Q: What does r2SCAN+rVV10 give for Br6Se3W (#147)?
A: The cell volume (Z = 2) is 639.2 Å³.

Task: estimate the DFT (PBEsol) result for CdFeIr2 (#225).
Answer: cell volume 235.7 Å³, number of formula units Z 4 and volume per atom 14.73 Å³

Q: What does MACE-MPA-0 (machine-learned potential) give for Pb3Sn2CdTe6 (C2/m)?
A: The cell volume (24 atoms) is 801.3 Å³.

Task: estimate the DFT-LDA result for zincblende AlSb.
Answer: cell volume (8 atoms) 227.7 Å³ and volume per atom 28.46 Å³

Q: What does DFT (PBEsol) give for FeTa3 (#223)?
A: The cell volume is 126.8 Å³ and the number of formula units Z is 2.

Q: What does r2SCAN+U give for IrMoO4 (#65)?
A: The cell volume (Z = 2) is 132.8 Å³ and the volume per atom is 11.07 Å³.

Q: What does DFT (r2SCAN) give for B2Co5GeSc2 (#127)?
A: The cell volume is 220.6 Å³, the number of formula units Z is 2 and the volume per atom is 11.03 Å³.

Task: estimate the optB88-vdW result for frankdicksonite (BaF2).
Answer: cell volume 237.8 Å³ and number of atoms in the cell 12

Q: What does r2SCAN+rVV10 give for K2S5Th2 (#64)?
A: The cell volume is 938.5 Å³ and the number of formula units Z is 4.

Task: estimate the HSE03 result for La2AuAg3 (Pmm2).
Answer: cell volume (6 atoms) 150.6 Å³

Q: What does PET-MAD-S 1.6 (machine-learned potential) give for LaB6 (Pm-3m)?
A: The cell volume (Z = 1) is 72.63 Å³.

Q: What does DFT (PBEsol) give for Fe2MnSi (#123)?
A: The cell volume is 42.26 Å³, the number of atoms in the cell is 4 and the volume per atom is 10.56 Å³.